We ran DFT-r2SCAN on Hg3Al2Se6 (R3) and found that its calculated electronic band gap is 1.0 eV. We ran DFT-r2SCAN on In3HgIr (Pm-3m) and found that its principal EFG component V_zz at the Ir site is 0.00 ×10²¹ V/m², its principal EFG component V_zz at the Hg site is 0.00 ×10²¹ V/m², its principal EFG component V_zz at the In site is -44.3 ×10²¹ V/m², its EFG asymmetry (In) is 0.00, its absolute value of the nuclear quadrupole coupling constant of indium is 827 MHz and its highest NQR transition frequency for In is 138 MHz.